First-principles data

r2SCAN+rVV10 run on Nb2 Se3 Te1 (#156) finished: ΔEf = -0.88 eV/atom
HSE06 hybrid DFT run on Al5 As5 In1 N1 (#25) finished: volume per atom = 21.1 Å3/atom
r2SCAN+rVV10 run on Al2 Br8 Li1 Tl1 (#147) finished: energy above the ground-state hull = 5 meV atom⁻¹, cohesive energy (E_coh) = 3.26 eV/atom, crystal density = 4.28 g cm⁻³, formation energy with SOC = -1.300 eV/atom
r2SCAN+rVV10 shifted to the HSE06 gap run on F8 In1 Zn2 (#2) finished: refractive index n (λ → ∞) = 2.65, high-frequency dielectric constant = 7.02, real refractive index (589 nm) = 1.73, Δn (long-wavelength limit) = 1.953, birefringence (λ = 589 nm) = 0.756, direct-transition absorption onset at α = 1 × 10⁴ cm⁻¹ = 0.73 eV
HSE06 hybrid DFT run on Mn2SnO4 (Imma) finished: maximum absolute local magnetic moment on Mn (atomic-sphere integration) = 4.24 μB
r2SCAN + SOC run on Ca1 Sn1 Sr1 (#62), electrons in the conduction band (remark: The undoped crystal's own electrons and holes change the coefficient by 10 μV/K or more up to 10¹⁸ per cm³ at 600 K and up to 10¹⁹ at 900 K, and the second set's often at heavier doping and lower temperature too. Those values hang on the gap, and on giving electrons and holes the same relaxation time. r2SCAN usually makes a gap too narrow. HSE06 gives these bands a gap of 0.64 eV) finished: Seebeck coefficient at 600 K and a carrier concentration of 1e+18 cm⁻³ = -468 uV/K, Seebeck coefficient at 600 K and a carrier concentration of 1e+19 cm⁻³ = -297 uV/K, Seebeck coefficient at 600 K and a carrier concentration of 1e+20 cm⁻³ = -158 uV/K, Seebeck coefficient at 600 K and a carrier concentration of 1e+21 cm⁻³ = -81 uV/K
r2SCAN meta-GGA run on F6 Ni1 Pb1 (#148) finished: Λ at κ_cum/κL = 0.5 (r2SCAN phonon BTE, 300 K) = 27.4 nm, proportion of heat-carrying phonon scattering due to four-phonon interactions in an r2SCAN BTE calculation at room temperature = 10.7 %
r2SCAN+rVV10 run on CaHCl2 (C2/m) finished: Bader partial charge averaged over Ca sites = 1.60 e, Bader partial charge averaged over H sites = -0.01 e, Bader partial charge averaged over Cl sites = -0.80 e